DFT results

r2SCAN with HSE06 band edges gives an oxygen-site vacancy (VO) in Cu₂GaAlO₄ (P3̄m1) (2d position, fractional coordinates 1/3, 2/3, 0.09, growth conditions that best promote this defect) (remark: further charges may be stable) a formation energy with Fermi level in mid gap of 3.29 eV.

r2SCAN with HSE06 band edges gives a cadmium-site vacancy (VCd) in Cu₂CdSiTe₂S₂ (Fmm2) (at the allowed chemical potentials that minimize its formation energy) a formation energy with Fermi level in mid gap of 0.37 eV.

r2SCAN+rVV10 with HSE06 band edges gives Cd vacancy in HgCdTe2 (Cm) (site 2a at 0.75 0 0.25, in the growth that favours it most) a formation energy with Fermi level in mid gap of 1.09 eV.

r2SCAN+rVV10 with HSE06 band edges gives a substitutional aluminum impurity at the magnesium site (AlMg) in MgCdTe₂ (P3m1) (at the allowed chemical potentials that minimize its formation energy) a formation energy with Fermi level in mid gap of 0.09 eV.

r2SCAN+rVV10 with HSE06 band edges predicts that a selenium antisite on the germanium site (SeGe) in K₄GeSe₄ (P4̄3n) (2a site, fractional coordinates 0, 0, 0, growth limit where the defect forms most readily) (remark: further charges may be stable) has a formation energy with Fermi level in mid gap of 1.19 eV.

r2SCAN with HSE06 band edges gives a substitutional fluorine impurity at the selenium site (FSe) in Na₂PtSe₂ (Cmc2₁) (4a site, fractional coordinates 0, 0.05, 0.26, growth limit where the defect forms most readily) a formation energy with Fermi level in mid gap of 2.38 eV.

r2SCAN with HSE06 band edges gives an arsenic-site vacancy (VAs) in tetragonal diarsenic pentoxide (Wyckoff position 4a at (0.1, 0.1, 0), chemical potentials set by the host's decomposition phases) a formation energy with Fermi level in mid gap of 8.33 eV.

r2SCAN+rVV10 with HSE06 band edges predicts that a selenium antisite on the cadmium site (SeCd) in MgCdSe₂ (P4̄m2) (at the allowed chemical potentials that minimize its formation energy) has a formation energy with Fermi level in mid gap of 1.69 eV.

r2SCAN with HSE06 band edges predicts that N on O's site in wurtzite ZnO (P63mc) (in the growth that favours it most) has a formation energy with Fermi level in mid gap of 2.41 eV.

r2SCAN with HSE06 band edges predicts that a substitutional magnesium impurity at the yttrium site (MgY) in Sr₆Y₂Al₄O₁₅ (C2) (at the allowed chemical potentials that minimize its formation energy) has a formation energy with Fermi level in mid gap of -0.42 eV.

r2SCAN with HSE06 band edges predicts that a hydrogen interstitial (Hᵢ) in La₃AlO₆ (Cmc2₁) (at the allowed chemical potentials that minimize its formation energy) has a formation energy with Fermi level in mid gap of 0.81 eV.

r2SCAN with HSE06 band edges predicts that Zr on Lu's site in Fr3Lu(PO4)2 (P-3m1) (in the growth that favours it most) has a formation energy with Fermi level in mid gap of -0.17 eV.

r2SCAN with HSE06 band edges gives a native zirconium interstitial (Zrᵢ) in Sr₂Zr₃O₈ (C2/m) (at the allowed chemical potentials that minimize its formation energy) a formation energy with Fermi level in mid gap of -2.71 eV.